DFT results

## C32H34N4O2 (#2)
r2SCAN+rVV10 shifted to the HSE06 gap results
long-wavelength refractive index: 1.94
high-frequency dielectric constant ε∞: 3.78
real refractive index (589 nm): 2.20
birefringence in the long-wavelength limit: 0.949
optical anisotropy Δn (589 nm): 1.509
direct absorption onset at α = 1 μm⁻¹: 1.97 eV

## Mn2TeO6 (#57)
r2SCAN+U shifted to the HSE06 gap results
long-wavelength refractive index: 2.47
high-frequency dielectric constant ε∞: 6.09
real refractive index (589 nm): 3.21
birefringence in the long-wavelength limit: 0.087
optical anisotropy Δn (589 nm): 0.232
direct absorption onset at α = 1 μm⁻¹: 1.97 eV

## Sc2Ti2O7 (#12)
r2SCAN shifted to the HSE06 gap results
long-wavelength refractive index: 1.99
high-frequency dielectric constant ε∞: 3.96
real refractive index (589 nm): 2.04
birefringence in the long-wavelength limit: 0.064
optical anisotropy Δn (589 nm): 0.071
Abbe number (νd): 31

## Au2GeS3 (#36)
r2SCAN+rVV10 shifted to the HSE06 gap results
long-wavelength refractive index: 2.64
high-frequency dielectric constant ε∞: 6.96
real refractive index (589 nm): 2.91
birefringence in the long-wavelength limit: 0.226
optical anisotropy Δn (589 nm): 0.219
direct absorption onset at α = 1 μm⁻¹: 2.19 eV

## Eu2MgH6 (#164)
r2SCAN shifted to the HSE06 gap results
long-wavelength refractive index: 2.39
high-frequency dielectric constant ε∞: 5.73
real refractive index (589 nm): 2.89
birefringence in the long-wavelength limit: 0.119
optical anisotropy Δn (589 nm): 0.484
direct absorption onset at α = 1 μm⁻¹: 2.16 eV

## RbBaMnO4 (#62)
r2SCAN+U shifted to the HSE06 gap results
long-wavelength refractive index: 1.90
high-frequency dielectric constant ε∞: 3.61
real refractive index (589 nm): 1.95
birefringence in the long-wavelength limit: 0.007
optical anisotropy Δn (589 nm): 0.012
Abbe number (νd): 21

## Ra2CePdO6 (#225)
r2SCAN shifted to the HSE06 gap results
long-wavelength refractive index: 2.43
high-frequency dielectric constant ε∞: 5.92
real refractive index (589 nm): 2.59
Abbe number (νd): 11
direct absorption onset at α = 1 μm⁻¹: 3.24 eV
calculated absorption onset energy minus bandgap: 0.07 eV

## ZnGa2Te2S2 (#1)
r2SCAN+rVV10 shifted to the HSE06 gap results
long-wavelength refractive index: 2.71
high-frequency dielectric constant ε∞: 7.33
real refractive index (589 nm): 2.98
birefringence in the long-wavelength limit: 0.143
optical anisotropy Δn (589 nm): 0.254
direct absorption onset at α = 1 μm⁻¹: 2.52 eV

## InCrO3 (R-3)
r2SCAN+U shifted to the HSE06 gap results
long-wavelength refractive index: 2.10
high-frequency dielectric constant ε∞: 4.40
real refractive index (589 nm): 2.15
birefringence in the long-wavelength limit: 0.033
optical anisotropy Δn (589 nm): 0.034
Abbe number (νd): 27

## CsPb2PdBr8 (#2)
r2SCAN+rVV10 shifted to the HSE06 gap results
long-wavelength refractive index: 2.42
high-frequency dielectric constant ε∞: 5.88
real refractive index (589 nm): 2.61
birefringence in the long-wavelength limit: 0.235
optical anisotropy Δn (589 nm): 0.364
direct absorption onset at α = 1 μm⁻¹: 1.49 eV

## VF4 (#15)
r2SCAN+U+rVV10 shifted to the HSE06 gap results
long-wavelength refractive index: 1.65
high-frequency dielectric constant ε∞: 2.71
real refractive index (589 nm): 1.67
birefringence in the long-wavelength limit: 0.163
optical anisotropy Δn (589 nm): 0.175
Abbe number (νd): 31

## K2TlScF6 (#148)
r2SCAN shifted to the HSE06 gap results
long-wavelength refractive index: 1.54
high-frequency dielectric constant ε∞: 2.38
real refractive index (589 nm): 1.56
birefringence in the long-wavelength limit: 0.002
optical anisotropy Δn (589 nm): 0.003
Abbe number (νd): 44

## Na2SeF6 (#162)
r2SCAN shifted to the HSE06 gap results
long-wavelength refractive index: 1.61
high-frequency dielectric constant ε∞: 2.58
real refractive index (589 nm): 1.63
birefringence in the long-wavelength limit: 0.012
optical anisotropy Δn (589 nm): 0.011
Abbe number (νd): 31

## Y3Re2O10 (#12)
r2SCAN shifted to the HSE06 gap results
long-wavelength refractive index: 2.53
high-frequency dielectric constant ε∞: 6.38
real refractive index (589 nm): 2.83
birefringence in the long-wavelength limit: 0.445
optical anisotropy Δn (589 nm): 1.963
direct absorption onset at α = 1 μm⁻¹: 1.47 eV

## K3IrCl6 (#14)
r2SCAN+rVV10 shifted to the HSE06 gap results
long-wavelength refractive index: 1.78
high-frequency dielectric constant ε∞: 3.17
real refractive index (589 nm): 1.82
birefringence in the long-wavelength limit: 0.011
optical anisotropy Δn (589 nm): 0.013
Abbe number (νd): 30

## BaSrMgCl6 (P-31c)
r2SCAN+rVV10 shifted to the HSE06 gap results
long-wavelength refractive index: 1.65
high-frequency dielectric constant ε∞: 2.72
real refractive index (589 nm): 1.67
birefringence in the long-wavelength limit: 0.018
optical anisotropy Δn (589 nm): 0.020
Abbe number (νd): 48

## FrTlF2 (#12)
r2SCAN shifted to the HSE06 gap results
long-wavelength refractive index: 1.76
high-frequency dielectric constant ε∞: 3.10
real refractive index (589 nm): 1.80
birefringence in the long-wavelength limit: 0.016
optical anisotropy Δn (589 nm): 0.020
Abbe number (νd): 28

## Zn2FeSbO6 (#146)
r2SCAN+U shifted to the HSE06 gap results
long-wavelength refractive index: 2.07
high-frequency dielectric constant ε∞: 4.28
real refractive index (589 nm): 2.13
birefringence in the long-wavelength limit: 0.033
optical anisotropy Δn (589 nm): 0.034
Abbe number (νd): 21

## LiZn2InS4 (#121)
r2SCAN shifted to the HSE06 gap results
long-wavelength refractive index: 2.24
high-frequency dielectric constant ε∞: 5.02
real refractive index (589 nm): 2.34
birefringence in the long-wavelength limit: 0.003
optical anisotropy Δn (589 nm): 0.003
Abbe number (νd): 16

## TlAlMo2O8 (#164)
r2SCAN shifted to the HSE06 gap results
long-wavelength refractive index: 1.94
high-frequency dielectric constant ε∞: 3.76
real refractive index (589 nm): 1.99
birefringence in the long-wavelength limit: 0.036
optical anisotropy Δn (589 nm): 0.036
Abbe number (νd): 28

## YAtBr2 (#12)
r2SCAN shifted to the HSE06 gap with spin–orbit coupling results
long-wavelength refractive index: 2.01
high-frequency dielectric constant ε∞: 4.04
real refractive index (589 nm): 2.10
birefringence in the long-wavelength limit: 0.123
optical anisotropy Δn (589 nm): 0.163
Abbe number (νd): 14

## K2Cu2GeS4 (P2/c)
r2SCAN shifted to the HSE06 gap results
long-wavelength refractive index: 2.27
high-frequency dielectric constant ε∞: 5.14
real refractive index (589 nm): 2.41
birefringence in the long-wavelength limit: 0.167
optical anisotropy Δn (589 nm): 0.218
direct absorption onset at α = 1 μm⁻¹: 2.73 eV

## Sr2MgSb2 (#36)
r2SCAN+rVV10 shifted to the HSE06 gap results
long-wavelength refractive index: 2.92
high-frequency dielectric constant ε∞: 8.50
real refractive index (589 nm): 3.58
birefringence in the long-wavelength limit: 0.039
optical anisotropy Δn (589 nm): 0.057
direct absorption onset at α = 1 μm⁻¹: 1.76 eV

## Sr3Lu(BO3)3 (#148)
r2SCAN shifted to the HSE06 gap results
long-wavelength refractive index: 1.73
high-frequency dielectric constant ε∞: 2.98
real refractive index (589 nm): 1.74
birefringence in the long-wavelength limit: 0.012
optical anisotropy Δn (589 nm): 0.012
Abbe number (νd): 63

## CsK2BSe3 (#59)
r2SCAN+rVV10 shifted to the HSE06 gap results
long-wavelength refractive index: 1.89
high-frequency dielectric constant ε∞: 3.59
real refractive index (589 nm): 1.97
birefringence in the long-wavelength limit: 0.226
optical anisotropy Δn (589 nm): 0.281
Abbe number (νd): 15

## Ba5Mn5O14 (#40)
r2SCAN+U shifted to the HSE06 gap results
long-wavelength refractive index: 2.25
high-frequency dielectric constant ε∞: 5.04
real refractive index (589 nm): 2.38
birefringence in the long-wavelength limit: 0.123
optical anisotropy Δn (589 nm): 0.159
Abbe number (νd): 10

## C21H48N3NaZn (#1)
r2SCAN+rVV10 shifted to the HSE06 gap results
long-wavelength refractive index: 1.60
high-frequency dielectric constant ε∞: 2.56
real refractive index (589 nm): 1.62
birefringence in the long-wavelength limit: 0.040
optical anisotropy Δn (589 nm): 0.049
Abbe number (νd): 39

## ordered Cs0.5K0.5Cl (#166)
r2SCAN+rVV10 shifted to the HSE06 gap results
long-wavelength refractive index: 1.57
high-frequency dielectric constant ε∞: 2.47
real refractive index (589 nm): 1.59
birefringence in the long-wavelength limit: 0.003
optical anisotropy Δn (589 nm): 0.004
Abbe number (νd): 49

## KAcPdO3 (C2/m)
r2SCAN shifted to the HSE06 gap results
long-wavelength refractive index: 2.14
high-frequency dielectric constant ε∞: 4.57
real refractive index (589 nm): 2.25
birefringence in the long-wavelength limit: 0.296
optical anisotropy Δn (589 nm): 0.410
direct absorption onset at α = 1 μm⁻¹: 3.12 eV

## FePTe (#14)
r2SCAN shifted to the HSE06 gap results
long-wavelength refractive index: 4.06
high-frequency dielectric constant ε∞: 16.5
real refractive index (589 nm): 5.23
birefringence in the long-wavelength limit: 0.193
optical anisotropy Δn (589 nm): 0.516
direct absorption onset at α = 1 μm⁻¹: 1.94 eV

## K3BiSc2Se6 (#12)
r2SCAN shifted to the HSE06 gap with spin–orbit coupling results
long-wavelength refractive index: 2.56
high-frequency dielectric constant ε∞: 6.57
real refractive index (589 nm): 2.84
birefringence in the long-wavelength limit: 0.261
optical anisotropy Δn (589 nm): 0.407
Abbe number (νd): 5.5

## K2MoO3(SeO3) (P21/c)
r2SCAN shifted to the HSE06 gap results
long-wavelength refractive index: 1.85
high-frequency dielectric constant ε∞: 3.41
real refractive index (589 nm): 1.89
birefringence in the long-wavelength limit: 0.144
optical anisotropy Δn (589 nm): 0.159
Abbe number (νd): 28